CrN₄TiW₂ in P3m1, No. 156, P3m1 ordering, 4% unlike pairs
functional: r2SCAN
ΔHf: -0.68 eV per atom

TiRhAu in Imm2
functional: r2SCAN
ΔHf: -0.62 eV per atom

ScZrAu in Cmcm
functional: r2SCAN
ΔHf: -0.50 eV per atom

HfSc₃Se₈Tl₃ in R3̄m, No. 166
functional: r²SCAN+rVV10
ΔHf: -1.47 eV per atom

HgMgTe₂ in Pmn2₁, No. 31
functional: r²SCAN+rVV10
ΔHf: -0.58 eV per atom

alpha′-Ga₂S₃ in Cc, No. 9
functional: OFR2
ΔHf: -0.73 eV per atom
measured: formation enthalpy -516.3 kJ/mol (298 K)

MgSiSr in P4₂/mmc, No. 131
functional: r2SCAN
ΔHf: -0.13 eV per atom

KCuSbI6 in C2
functional: r²SCAN+U+rVV10
ΔHf: -0.55 eV per atom

Sr2CoIrO6 in P-1
functional: r²SCAN+U
ΔHf: -2.03 eV per atom

AlMg₁₄NiO₁₆ in P4/mmm, No. 123
functional: r²SCAN+U
ΔHf: -2.89 eV per atom

Pd₆Pt₅Sn in Cmmm, No. 65
functional: r2SCAN
ΔHf: -0.18 eV per atom

C12H6Cl2N4O5 in P-1
functional: r²SCAN+rVV10
ΔHf: -0.02 eV per atom

Mg₂Sr₃Zn₇ in C2/m, No. 12
functional: SG4
remark: doubtful: it includes the strain energy of another functional's geometry
ΔHf: -0.14 eV per atom

Ca3MgO4 in Pmmm
functional: HSE06
ΔHf: -2.90 eV per atom

LiCrMo2O8 in P-1
functional: r²SCAN+U
ΔHf: -2.11 eV per atom

Tl2Mn2TiTe6 in C2/m
functional: r²SCAN+rVV10
ΔHf: -0.50 eV per atom

Cl₄In₂Mg in C2/m, No. 12
functional: LDA
remark: doubtful: it includes the strain energy of another functional's geometry
ΔHf: -1.37 eV per atom

Ga₂O₄Sr in P2₁, No. 4
functional: vdW-DF2
ΔHf: -2.45 eV per atom

Ca2SiGeO6 in Fm-3m, 1 + 1 superlattice
functional: AM05
remark: doubtful: it includes the strain energy of another functional's geometry
ΔHf: -2.57 eV per atom

IrPdPt₂Si₄ in Pm, No. 6
functional: PBEsol
ΔHf: -0.74 eV per atom

Hf₂InPd₂ in P4/mbm, No. 127
functional: r2SCAN
ΔHf: -0.68 eV per atom

Ba₄Bi₃SbZn₂ in Cm, No. 8
functional: PET-OMat-S (machine-learned potential)
ΔHf: -0.73 eV per atom

Ba₂Er₃Nb₃O₁₈Sr₄ in P3̄, No. 147, non-spin-polarized
functional: r²SCAN+rVV10
ΔHf: -3.48 eV per atom

Co₂CuRu₃ in Amm2, No. 38
functional: PBEsol
ΔHf: 0.19 eV per atom